DFT results

| formula | symmetry | theory | result |
|---|---|---|---|
| Zr4SiC2As | P-6m2 | r2SCAN | energy above hull 100 meV/atom; cohesive energy 6.67 eV/atom; states at Fermi level 0.38 per eV per atom; unenhanced Sommerfeld coefficient 7.20 mJ/(mol K²); density 6.24 g/cm³ |
| AlGaAgMg2 | P21/m | r2SCAN | energy above hull 45 meV/atom; cohesive energy 2.66 eV/atom; states at Fermi level 0.25 per eV per atom; unenhanced Sommerfeld coefficient 2.90 mJ/(mol K²); density 4.44 g/cm³ |
| Zr6ON | R32 | r2SCAN | energy above hull 6 meV/atom; cohesive energy 6.50 eV/atom; states at Fermi level 0.72 per eV per atom; unenhanced Sommerfeld coefficient 13.60 mJ/(mol K²); density 6.61 g/cm³ |
| ErSF | P4/nmm | r2SCAN | vibrational entropy (50 K) 6.3 J/(mol K); vibrational entropy (100 K) 22.8 J/(mol K); vibrational entropy (200 K) 56.7 J/(mol K); vibrational entropy (298 K) 81.9 J/(mol K); vibrational entropy (600 K) 131.4 J/(mol K); vibrational entropy (1000 K) 168.9 J/(mol K) |